formula, space group, case, method, remark, result, expt.
Ca2RhSn8, P4/mmm, -, r²SCAN, -, total DOS at the Fermi energy calculated with SOC 0.26 per eV per atom, -
La₅NSe₄, "I4/mmm, no. 139", -, r2SCAN+rVV10, -, nitrogen electric field gradient (V_zz) -5.04 ×10²¹ V/m²; EFG asymmetry (N) 0.00; magnitude of the N quadrupole coupling constant 2.49 MHz; highest N NQR frequency 1.87 MHz, -
1T-tin diselenide, "P-3m1, no. 164", -, optB88-vdW, -, lowest optical phonon frequency at Γ (imaginary shown as negative) 117.3 cm-1, -
Y₃Pt₇Cu₂, "R-3m, no. 166", -, r²SCAN, -, cell volume per atom 18 Å^3/atom, -
Ca₄HgCdPb₂, "R-3m, no. 166", -, r²SCAN, -, cadmium electric field gradient (V_zz) -0.11 ×10²¹ V/m²; EFG asymmetry (Cd) 0.00; lead electric field gradient (V_zz) -0.04 ×10²¹ V/m², -
Ba₃In₂WO₉, "Immm, no. 71", -, r²SCAN, -, computed electronic band gap 2.9 eV, -
Zr₅S₈, "C2/m, no. 12", -, r²SCAN, -, reflection dip wavelength λ_dip 600 nm; R_min at the reflectivity dip 16 %, -
Ag₂GeTe₂S, "Cmc2₁, no. 36", Te on the S site (Te_S), r2SCAN+rVV10 with HSE06 band edges, "Its formation energy is below zero at every Fermi level, so either the crystal takes up this defect in bulk, or a competing phase that would limit it isn't listed", (0/-) defect level above the top of the valence band 0.63 eV; (0/-) defect level below the bottom of the conduction band 0.05 eV, -
21H-silicon carbide, -, at 300 K, r²SCAN, -, lattice thermal conductivity κ_L 390 W/m·K; isotopically pure lattice thermal conductivity 440 W/m·K; phonon thermal conductivity for a grain size of 100 nm 86 W/m·K; thermal diffusivity α (lattice only) 180 mm²/s; isochoric heat capacity per unit volume 2.14 MJ/(m³ K); heat-capacity-weighted anharmonic linewidth-to-frequency ratio in percent 0.14, "SiC (6H, P63mc): thermal conductivity = 490 W/(m K) (300 K)"
Cs₂Li₄BiSb, "Pmm2, no. 25", antimony-121 Mössbauer spectra, r2SCAN+rVV10, -, isomer shift (IS) at the Sb site relative to InSb 1.64 mm/s; Mössbauer quadrupole coupling of antimony -2.42 mm/s; antimony electric field gradient (V_zz) 5.51 ×10²¹ V/m²; EFG asymmetry (Sb) 0.30, -
LuCr4Am3O12, Pm, -, r2SCAN+U shifted to the HSE06 gap, -, long-wavelength refractive index 2.19; ion-clamped dielectric constant 4.82; refractive index n (λ = 589 nm) 2.26; Δn(λ → ∞) 0.040; birefringence value (Δn) at λ = 589 nm 0.067; ν_d 19, -
PbNi₃(P₂O₇)₂, "P2₁/c, no. 14", -, r2SCAN+U, -, C11 165 GPa; C12 64.8 GPa; C13 80.4 GPa; C22 157 GPa; C23 71.1 GPa; C33 219 GPa, -
Rb₂KTlCl₄, "P2/m, no. 10", -, LDA, -, lowest optical phonon frequency at Γ (imaginary shown as negative) 35.19 cm-1; mean electronic dielectric constant ε_∞ 2.979; mean long-wavelength refractive index 1.726, -
CoPt2Cu, Pmmm, -, r²SCAN, -, total DOS at the Fermi energy calculated with SOC 0.58 per eV per atom; cohesion energy calculated with SO coupling 4.85 eV per atom, -
Ir₂PtCu, "P4/mmm, no. 123", -, PBEsol+DMFT, -, largest long-lived d-shell local moment in the paramagnetic state 0.010 Bohr magnetons; instantaneous d-shell moment (maximum over sites) 0.420 Bohr magnetons; quasiparticle mass renormalisation 1.002, -
α-Zr₅Si₄, -, -, r²SCAN, -, λ 0.36; percentage of the electron-phonon coupling constant λ from the three lowest branches 4 %; superconducting transition temperature 0.18 K; T_c (anisotropic) 0.20 K; Tc (McMillan) 0.21 K; T_c^AD 0.21 K, -
interface between Sc and ZnO(000-1), -, -, r²SCAN, -, energy per unit interface area -9.72 J m⁻², -
La₂Pd₃PtGe₄, "P-4m2, no. 115", -, r²SCAN, -, computed electronic band gap 0.0 eV, -
Ag₂ZrCl₆, "R-3, no. 148", -, vdW-DF3-opt1, -, cell volume per atom 23 Å^3/atom, -
Cs₃Al₂Sb₃, "P2₁/m, no. 11", "Gd atom occupying a Cs lattice site (Gd_Cs), site 2e at 0.96 0.25 0.6", r2SCAN+rVV10 with HSE06 band edges, -, luminescence band width at 300 K for capture of an electron by the defect with charge +2 0.25 eV, -
YPd₁₅Bi₄, "P4/mmm, no. 123", -, r²SCAN, -, absorption cross section per unit volume of a small sphere in water from 400 to 700 nm 13 μm²/μm³; absorption cross section per unit volume of a small sphere in water from 700 to 1350 nm 4.2 μm²/μm³, -
NaUTiO5, C2/c, -, HSE06, -, magnitude of the largest U magnetic moment within atomic spheres 0.88 Bohr magnetons, -
LaZnAl, "Imm2, no. 44", -1% biaxial strain in the (001) plane, SevenNet-0 (machine-learned potential), without LO-TO splitting, highest Γ-point phonon frequency 224 cm-1, -
HgZnSeS, "R3m, no. 160", -, HSE06, -, computed electronic band gap 0.7 eV, -